Calculated properties

## YBe4Al (F-43m, no. 216)
r2SCAN results
total magnetic moment per formula unit: 0.00 μB

## NiAl3Si2O10 (Pca2_1, no. 29)
r2SCAN results
remark: the magnetic order is undecided
total magnetic moment per formula unit: 1.00 μB

## GdLiS2 (R-3m, no. 166)
revPBE0 results
remark: other calculations of this phase find no net moment
total magnetic moment per formula unit: 7.0 μB

## B20 MnSi
r2SCAN+rVV10 results
total magnetic moment per formula unit: 1.94 μB

## KCuTe2 (P2_1/c, no. 14)
r2SCAN results
total magnetic moment per formula unit: 0.00 μB

## VC (P63/mmc)
r2SCAN results
total magnetic moment per formula unit: 0.00 μB

## PbYVWO8 (I-4, no. 82)
r2SCAN results
total magnetic moment per formula unit: 0.00 μB

## Ba4CoO5 (P4/nmm)
r2SCAN+U results
total magnetic moment per formula unit: 3.0 μB